We ran r²SCAN with HSE06 band edges on N on O's site in CaBi2O4 (C2/m) (site 4i at 0.18 0 0.32, in the growth that favours it most) and found that its charge-state +3 formation energy (EF at the VB maximum) is 0.24 eV, its charge-state +2 formation energy (EF at the VB maximum) is 1.43 eV, its charge-state 0 formation energy (EF at the VB maximum) is 3.59 eV and its charge-state -1 formation energy (EF at the VB maximum) is 4.89 eV.
When TlPbFeBr5 (C2/c) is calculated with r²SCAN+U+rVV10, the principal EFG component Vzz at the Tl site is 13.9 ×10²¹ V/m², the EFG asymmetry parameter η at the Tl site is 0.28, the principal EFG component Vzz at the Pb site is -18.5 ×10²¹ V/m², the EFG asymmetry parameter η at the Pb site is 0.09, the principal EFG component Vzz at the Fe site is 18.9 ×10²¹ V/m² and the EFG asymmetry parameter η at the Fe site is 0.34.
We ran HSE06 + spin-orbit coupling on mobile electrons in O6ScWY (P-31c) and found that its Seebeck coefficient at 300 K and a carrier concentration of 1e+18 cm⁻³ is -682 uV/K, its Seebeck coefficient at 300 K and a carrier concentration of 1e+19 cm⁻³ is -485 uV/K, its Seebeck coefficient at 300 K and a carrier concentration of 1e+20 cm⁻³ is -299 uV/K and its Seebeck coefficient at 300 K and a carrier concentration of 1e+21 cm⁻³ is -144 uV/K.
When interstitial hydrogen in anorpiment (arsenic trisulfide) (P-1) is calculated with r²SCAN+rVV10 with HSE06 band edges, the ZPL position for hole capture by a center of charge 0 is 1.39 eV, the Franck–Condon relaxation energy on hole trapping by the 0 charge state is 0.55 eV, the average vibrational quantum for hole capture by a center of charge 0 is 20 meV, the Huang–Rhys factor S (lower bound, hole capture, q = 0) is 27.7, the classical barrier for nonradiative hole capture in charge state 0 is 0.32 eV and the luminescence band maximum for radiative capture of a hole by the defect with charge 0 is 0.84 eV.
We ran HSE06 hybrid DFT on CCuS2W2 (P3m1) (using the Nb2CuCS2 cell parameters) and found that its density of states within about 0.2 eV of the Fermi energy is 0.322 states/eV per atom.
We ran HSEsol on potassium ferrite (Pbca) and found that its calculated minimum vertical gap between the valence and conduction bands is 4.70 eV.
When C15 Laves phase CeIr2 is calculated with r2SCAN meta-GGA, the volume is 18.2 Å³ per atom.
When MnO4Rb2Sn (I-4) is calculated with r²SCAN+U shifted to the HSE06 gap, the calculated onset energy in excess of the band gap Eg is 0.12 eV, the direct absorption edge (α = 10 μm⁻¹) is 4.17 eV, the direct-transition absorption coefficient α(589 nm) is 0.00 per μm and the ideal solar cell efficiency for a 0.5 μm thick absorber with direct absorption only is 12.7 %.